DFT results

formula  symmetry  system  method  remark  result
CaScAlSiO6  C2, #5  free holes  r²SCAN+SOC  The holes are so heavy that they may hop rather than move in bands, which the calculation assumes  (PF/τ)_max (300 K) 5.4 ×10¹⁰ W/(m K² s); (PF/τ)_max (600 K) 5.2 ×10¹⁰ W/(m K² s); (PF/τ)_max (900 K) 5.2 ×10¹⁰ W/(m K² s)
TlScTe2 (thallium scandium telluride)  R-3m, #166  -  r²SCAN+rVV10  -  crystal density 6.73 g/cm3; atomisation energy per atom 3.97 eV atom⁻¹
NaSrP3O9  P-1, #2  -  r²SCAN+SOC  -  E_g (r2SCAN+SOC) 6.33 eV
Zr2TaSe6 (zirconium tantalum selenide)  P-1, #2  Sb atom occupying a Se lattice site (Sb_Se) (next to 2 Ta and 1 Zr), 1 in 24  r²SCAN+D3(BJ)  -  density of states N(E) averaged over approximately E_F ± 0.4 eV 0.300 states/eV per atom
Zr7TiNb8O24N8  P1  -  HSE06  -  formation energy per atom -2.67 eV atom⁻¹
intermetallic Sc2Zn7  Cmcm, #63  -  r2SCAN  -  Sc-3d N(E_F) per eV per Sc atom 0.83; Zn-3d N(E_F) per eV per Zn atom 0.008
Cs2NbO3F  I4mm, #107  -  HSE06  -  calculated smallest direct gap 3.770 eV
BaB4O7  P21212  -  r2SCAN  -  magnetization M 0.00 μ_B/atom
amorphous As14Sn11Te75  -  -  r²SCAN+rVV10  a learned potential made the glass  volumetric mass density 5.72 g/cm3
B1 gallium nitride  -  -3% biaxial strain in the (111) plane  LDA  -  strain energy per atom 36.34 meV per atom; direction-averaged in-plane stress σ_ip (positive for tension) -21.82 GPa
C18H38Cl4CrO4Zn2  P-1, #2  -  r²SCAN+rVV10  -  EFG tensor eigenvalue V_zz for Cr -6.17 ×10²¹ V/m²; asymmetry parameter of the electric field gradient at Cr 1; modulus of the chromium nuclear quadrupole coupling e²Qq/h 22.4 MHz; frequency of the uppermost Cr NQR line 12.9 MHz; EFG tensor eigenvalue V_zz for Zn -12.9 ×10²¹ V/m²; asymmetry parameter of the electric field gradient at Zn 0.09
GeSi2Se6  C2/c, #15  -  r²SCAN+rVV10  -  vibrational free energy at 50 K 35 meV per atom; vibrational free energy at 100 K 30 meV per atom; vibrational free energy at 200 K 9 meV per atom; vibrational free energy at 298 K -22 meV per atom; vibrational free energy at 600 K -159 meV per atom; vibrational free energy at 1000 K -398 meV per atom
NaAg2CeCl6 (sodium silver cerium chloride)  P21/c, #14  -  r²SCAN+U  -  calculated E_g^dir 2.16 eV
SrSiO3  P-1  F on O's site, site 2i at 0.13 0.6 0.06  HSE06  -  E(−/+) - E_VBM 5.07 eV; E_CBM - E(−/+) 1.12 eV
K2Ti2O3Se2  C2/m, #12  -  r²SCAN shifted to the HSE06 gap  -  real part of the refractive index for E ∥ a at 589 nm 2.13; refractive index along the b axis at 589 nm 2.16; RI (λ = 589 nm, ⊥ ab plane) 2.85
indium gallium zinc oxide (ZnInGaO4)  R3m, #160  Rh atom occupying a Zn lattice site (Rh_Zn)  r²SCAN with HSE06 band edges  further charges may be stable  zero-phonon line (ZPL) for electron capture at q = +2 1.60 eV; reorganization energy for electron capture by the q = +2 defect 0.91 eV; mean phonon energy of the q → q − 1 electron-capture transition with q = +2 67 meV; S (Huang–Rhys, lower bound) for e⁻ capture at q = +2 13.5; classical activation energy for non-radiative electron capture by a centre of charge +2 0.13 eV; luminescence peak if a centre of charge +2 captures an electron radiatively 0.69 eV
C22H16Cd2N6O8  P-1  -  HSE06  -  calculated E_g^dir 2.93 eV; calculated electronic band gap E_g with SOC included 2.81 eV
La3SbS6  Cmc21, #36  Sb vacancy (V_Sb), in the growth that favours it most  r²SCAN+rVV10 with HSE06 band edges  -  defect formation energy at the valence band maximum (q = +1) 1.84 eV; defect formation energy at the valence band maximum (q = -1) 2.51 eV
InGaAl2N4 (indium gallium aluminum nitride)  P-42m, #111  +1% biaxial strain in the (001) plane  r2SCAN  -  mean atomic volume 11.9 Å³/atom
K3AlF6  Fm-3m  holes  HSE06+SOC  The holes are so heavy that they may hop rather than move in bands, which the calculation assumes  thermopower S with 1e+18 carriers/cm³ at 600 K 892 uV/K; thermopower S with 1e+19 carriers/cm³ at 600 K 694 uV/K; thermopower S with 1e+20 carriers/cm³ at 600 K 496 uV/K; thermopower S with 1e+21 carriers/cm³ at 600 K 296 uV/K
AgCu3O4 (silver copper oxide)  P42/m, #84  -  HSE06  -  highest Cu on-site moment magnitude within atom-centered spheres 0.69 μB
intermetallic ZrTi5Ga3  P63/mcm, #193  -  r2SCAN  -  largest magnetic moment from the spin density integrated over an atomic sphere 0.95 μB; mean spin splitting ⟨ΔE_s⟩ of the filled bands (topmost 1 eV) 0.020 eV; average spin splitting in the lowest 1 eV of unoccupied states 0.023 eV; maximum spin polarisation of the current 0.0 %; energy difference E_non-AM − E_AM between the most stable non-altermagnetic and altermagnetic orders 0.3 meV per magnetic atom
potassium cuprate(III) (KCuO2)  Cmcm, #63  free holes  r²SCAN+SOC  The undoped crystal's own electrons and holes change the coefficient by 10 μV/K or more up to 10¹⁸ per cm³ at 900 K, and the second set's often at heavier doping and lower temperature too. Those values hang on the gap, and on giving electrons and holes the same relaxation time. r2SCAN usually makes a gap too narrow. HSE06 gives these bands a gap of 2.97 eV  (PF/τ)_max (300 K) 21 ×10¹⁰ W/(m K² s); (PF/τ)_max (600 K) 37 ×10¹⁰ W/(m K² s); (PF/τ)_max (900 K) 46 ×10¹⁰ W/(m K² s)
La6As5Se  C2/m, #12  -  r²SCAN+rVV10  -  interband imaginary permittivity ε″ at 0.5 eV 0.22; interband imaginary permittivity ε″ at 0.75 eV 0.08; interband imaginary permittivity ε″ at 1 eV 0.04; interband imaginary permittivity ε″ at 1.25 eV 0.31; interband imaginary permittivity ε″ at 1.5 eV 3.1; interband imaginary permittivity ε″ at 2 eV 7.7
Gd2WO6 (gadolinium tungsten oxide)  P2/c, #13  -  r2SCAN  -  vibrational free energy at 50 K 65 meV per atom; vibrational free energy at 100 K 63 meV per atom; vibrational free energy at 200 K 53 meV per atom; vibrational free energy at 298 K 35 meV per atom; vibrational free energy at 600 K -56 meV per atom; vibrational free energy at 1000 K -231 meV per atom
intermetallic Y3Zn  Cmcm, #63  -  r2SCAN  -  EFG tensor eigenvalue V_zz for Zn 5.17 ×10²¹ V/m²; asymmetry parameter of the electric field gradient at Zn 0.06; modulus of the zinc nuclear quadrupole coupling e²Qq/h 15.2 MHz; frequency of the uppermost Zn NQR line 4.57 MHz
intermetallic ScMg2Cu  Cmcm, #63  -  r2SCAN  -  interband imaginary permittivity ε″ at 0.5 eV 76; interband imaginary permittivity ε″ at 0.75 eV 72; interband imaginary permittivity ε″ at 1 eV 44; interband imaginary permittivity ε″ at 1.25 eV 33; interband imaginary permittivity ε″ at 1.5 eV 26; interband imaginary permittivity ε″ at 2 eV 15
MnSbF4  I41/amd  -  r²SCAN+U shifted to the HSE06 gap  -  calculated energy difference ΔE (absorption onset minus band gap) 0.00 eV; optical absorption edge at 10 μm⁻¹ (direct transitions only) 1.61 eV; direct absorption coefficient at 589 nm 15 per μm; ideal solar cell efficiency for a 0.5 μm thick absorber with direct absorption only 31.9 %
SrCa3Pb2Te6 (strontium calcium lead telluride)  C2/m, #12  -  r²SCAN+rVV10  -  EFG tensor eigenvalue V_zz for Sr -0.42 ×10²¹ V/m²; asymmetry parameter of the electric field gradient at Sr 0.32; modulus of the strontium nuclear quadrupole coupling e²Qq/h 3.07 MHz; frequency of the uppermost Sr NQR line 0.507 MHz; EFG tensor eigenvalue V_zz for Pb 0.92 ×10²¹ V/m²; asymmetry parameter of the electric field gradient at Pb 0.22
warwickite MgScO(BO3)  -  -  r2SCAN  -  scandium 3d occupation number per atom 1.2; mean energy of the filled scandium 3d states measured from the valence band edge -2.50 eV; boron 2p occupation number per atom 1.0; mean energy of the filled boron 2p states measured from the valence band edge -4.38 eV; oxygen 2p occupation number per atom 5.1; mean energy of the filled oxygen 2p states measured from the valence band edge -2.47 eV
Pt6Ni5Si  Cmmm  -  r²SCAN+rVV10  -  magnetization M 0.46 μ_B/atom
intermetallic Mg5Zn2In4  Pbam, #55  -  r2SCAN  -  spectral width of the indefinite-permittivity range 0.00 eV; average imaginary part of the interband relative permittivity (800–2500 nm) 74